DFT results

DFT (r2SCAN) predicts that the hafnium cobalt silicide Hf2Co3Si4 (Pbcn, #60) has a states at the Fermi level of 0.50 per eV per atom.
DFT (r2SCAN) predicts that Zr2MnZn6 (P-3m1) has a states at the Fermi level of 0.52 per eV per atom.
DFT (r2SCAN) gives the scandium hafnium zirconium nitride Sc3HfZr2N6 (C2/m, #12) a states at the Fermi level of 0.24 per eV per atom.
DFT (r2SCAN) gives the Co-Ni-Rh compound Co6Ni5Rh (Cmmm, #65) a states at the Fermi level of 0.80 per eV per atom.
DFT (r2SCAN) predicts that the Y-Co compound Y3Co8 (Im-3m, #229) has a states at the Fermi level of 0.51 per eV per atom.
DFT (r2SCAN) gives the Sc-Ir-Al compound ScIrAl (Pnma, #62) a states at the Fermi level of 0.54 per eV per atom.
DFT (r2SCAN) predicts that Mg2Ag5Ga2 (C2/c) has a states at the Fermi level of 0.27 per eV per atom.
DFT (r2SCAN) predicts that the Sr-Mg-Rh compound SrMg3Rh2 (P6/mmm, #191) has a states at the Fermi level of 0.40 per eV per atom.
DFT (r2SCAN) gives the Ag-Al compound Ag13Al3 (Amm2, #38) a states at the Fermi level of 0.29 per eV per atom.
DFT (r2SCAN) predicts that the Y-Mg-Pd-Ga compound YMgPd4Ga2 (R-3m, #166) has a states at the Fermi level of 0.38 per eV per atom.
DFT (r2SCAN) predicts that the zirconium iron germanide ZrFe4Ge6 (I-42m, #121) has a states at the Fermi level of 0.060 per eV per atom.
r²SCAN+rVV10 gives Ba4ZnGa (P4/mmm) a states at the Fermi level of 0.63 per eV per atom.
DFT (r2SCAN) predicts that the gold tin sulfide AuSn2S (R-3m, #166) has a states at the Fermi level of 0.39 per eV per atom.
DFT (r2SCAN) predicts that Zr3Al2 (P4/mbm) has a states at the Fermi level of 0.97 per eV per atom.
r²SCAN+rVV10 gives La2TeI2 (R-3m, #166) a states at the Fermi level of 0.51 per eV per atom.
DFT (r2SCAN) gives the copper indium sulfide Cu3InS4 (Pmn2_1, #31) a states at the Fermi level of 0.61 per eV per atom.
DFT (r2SCAN) predicts that the Ca-Pd-Zn compound Ca3Pd4Zn2 (C2/m, #12) has a states at the Fermi level of 0.37 per eV per atom.
DFT (r2SCAN) gives Ti2SbS (R3m, #160) a states at the Fermi level of 0.65 per eV per atom.
DFT (r2SCAN) gives the Ag-Au-Sn compound AgAu2Sn3 (Pnma, #62) a states at the Fermi level of 0.33 per eV per atom.
DFT (r2SCAN) gives the niobium tungsten silicide Nb2W4Si5 (Ibam, #72) a states at the Fermi level of 0.56 per eV per atom.
r²SCAN+rVV10 predicts that the yttrium arsenide Y4As3 (R-3m, #166) has a states at the Fermi level of 0.44 per eV per atom.
DFT (r2SCAN) gives CoNi12Sb3 (P4/mmm) a states at the Fermi level of 0.85 per eV per atom.
DFT (r2SCAN) predicts that La2PdAgZn4 (Amm2) has a states at the Fermi level of 0.47 per eV per atom.
DFT (r2SCAN) predicts that LaYPt4In2 (P-6m2) has a states at the Fermi level of 0.49 per eV per atom.